[DFT-r2SCAN] Au1 N1 Ni3 (space group Cmmm): calculated band gap with spin-orbit coupling = 0.00 eV
[DFT-r2SCAN] Ta7Nb2Rh2 (space group P-1): calculated band gap with spin-orbit coupling = 0.00 eV
[DFT-HSE06] Hf1 N2 Ti1 (space group P6_3/mmc): calculated band gap with spin-orbit coupling = 0.00 eV
[r2SCAN+rVV10] AgTeSe2 (space group P4/mmm): calculated band gap with spin-orbit coupling = 0.00 eV
[DFT-r2SCAN] Au2 Nb1 Pd1 (space group P4/mmm): calculated band gap with spin-orbit coupling = 0.00 eV
[DFT-r2SCAN] NaAmS2 (space group R-3m): calculated band gap with spin-orbit coupling = 0.00 eV
[DFT-HSE06] BiS (bismuth monosulfide) (space group P-3m1): calculated band gap with spin-orbit coupling = 0.00 eV
[DFT-HSE06] Ge0.738Si0.262O2 (space group P42/mnm), random alloy: calculated band gap with spin-orbit coupling = 4.42 eV, calculated gap bowing = 1.77 eV
[DFT-r2SCAN] Pd1 Pt2 Ti5 (space group P-4m2): calculated band gap with spin-orbit coupling = 0.00 eV
[DFT-r2SCAN] LaIrIn5 (space group P4/mmm): calculated band gap with spin-orbit coupling = 0.00 eV
[DFT-HSE06] HfSe1.926O0.074 (space group P-3m1), random alloy (remark: The cell didn't keep the structure that is given, since its atoms moved up to 0.9 Å from their sites, so its values are those of a distorted form): calculated band gap with spin-orbit coupling = 1.09 eV, least direct gap at the points calculated = 2.34 eV
[DFT-HSE06] Ca3Cu2Zn2Bi4 (space group P-3m1): calculated band gap with spin-orbit coupling = 0.00 eV
[DFT-r2SCAN] 6H-perovskite LiBa3Os2O9: calculated band gap with spin-orbit coupling = 0.00 eV
[DFT-r2SCAN] Hf3 N1 Ta1 (space group Pmn2_1): calculated band gap with spin-orbit coupling = 0.00 eV
[DFT-r2SCAN] Cu2 Pd5 Te1 (space group I4/mmm): calculated band gap with spin-orbit coupling = 0.00 eV
[r2SCAN+rVV10] Ag2 Ga1 Se4 Te1 (space group P1): calculated band gap with spin-orbit coupling = 0.00 eV